r2SCAN meta-GGA predicts that ScTiPt2 in Pmma has a field gradient Vzz (Sc) of 2.89 ×10²¹ V/m², a field gradient's asymmetry (Sc) of 0.41, a quadrupole coupling size (Sc) of 15.4 MHz, a highest NQR line (Sc) of 3.24 MHz, a field gradient Vzz (Ti) of 0.69 ×10²¹ V/m² and a field gradient's asymmetry (Ti) of 0.20. r2SCAN meta-GGA gives GaRh2LaSb in P4/nmm a field gradient Vzz (La) of 0.18 ×10²¹ V/m², a field gradient's asymmetry (La) of 0.00, a quadrupole coupling size (La) of 0.882 MHz, a highest NQR line (La) of 0.189 MHz, a field gradient Vzz (Ga) of 0.61 ×10²¹ V/m² and a field gradient's asymmetry (Ga) of 0.00. r2SCAN meta-GGA gives Pt2Cs5At in I4/mcm a field gradient Vzz (At) of -3.72 ×10²¹ V/m² and a field gradient's asymmetry (At) of 0.00. r2SCAN meta-GGA gives Ti6NbMn2 in C2/m a field gradient Vzz (Nb) of -5.69 ×10²¹ V/m², a field gradient's asymmetry (Nb) of 0.27, a quadrupole coupling size (Nb) of 44.0 MHz, a highest NQR line (Nb) of 7.29 MHz, a field gradient Vzz (Mn) of 1.31 ×10²¹ V/m² and a field gradient's asymmetry (Mn) of 0.88. r2SCAN meta-GGA predicts that YRhCuAu in Pmmm has a field gradient Vzz (Y) of -2.37 ×10²¹ V/m², a field gradient's asymmetry (Y) of 0.37, a field gradient Vzz (Rh) of -8.95 ×10²¹ V/m², a field gradient's asymmetry (Rh) of 0.59, a field gradient Vzz (Cu) of -3.05 ×10²¹ V/m² and a field gradient's asymmetry (Cu) of 0.12. r2SCAN+rVV10 gives InCs2Sb in Amm2 a field gradient Vzz (In) of 29.1 ×10²¹ V/m², a field gradient's asymmetry (In) of 0.31, a quadrupole coupling size (In) of 543 MHz, a highest NQR line (In) of 89.8 MHz, a field gradient Vzz (Sb) of 5.60 ×10²¹ V/m² and a field gradient's asymmetry (Sb) of 0.62. r2SCAN+rVV10 predicts that C10H10Br4I2N2O2U in P-1 has a field gradient Vzz (O) of 0.177 ×10²¹ V/m², a field gradient's asymmetry (O) of 0.57, a quadrupole coupling size (O) of 0.109 MHz, a highest NQR line (O) of 0.031 MHz, a field gradient Vzz (I) of 119 ×10²¹ V/m² and a field gradient's asymmetry (I) of 0.20. r2SCAN+rVV10 gives CsBiMgSe3 in P21/m a field gradient Vzz (Cs) of -4.62 ×10²¹ V/m², a field gradient's asymmetry (Cs) of 0.86, a quadrupole coupling size (Cs) of 0.383 MHz, a highest NQR line (Cs) of 0.076 MHz, a field gradient Vzz (Bi) of -11.3 ×10²¹ V/m² and a field gradient's asymmetry (Bi) of 0.17. r2SCAN+rVV10 gives BiSn2Sb2 in R-3m a field gradient Vzz (Sb) of 4.05 ×10²¹ V/m², a field gradient's asymmetry (Sb) of 0.00, a quadrupole coupling size (Sb) of 53.2 MHz and a highest NQR line (Sb) of 16.0 MHz. r2SCAN meta-GGA gives Ca2Ni4SnSi in P-3m1 a field gradient Vzz (Si) of 5.19 ×10²¹ V/m² and a field gradient's asymmetry (Si) of 0.00. r2SCAN+rVV10 gives ZrH2Cl3 in P63/mmc a field gradient Vzz (Zr) of -13.3 ×10²¹ V/m², a field gradient's asymmetry (Zr) of 0.00, a quadrupole coupling size (Zr) of 56.6 MHz, a highest NQR line (Zr) of 17.0 MHz, a field gradient Vzz (H) of 3.24 ×10²¹ V/m² and a field gradient's asymmetry (H) of 0.00. r2SCAN meta-GGA gives YAsSe in Pnma a field gradient Vzz (Se) of -4.13 ×10²¹ V/m² and a field gradient's asymmetry (Se) of 0.33.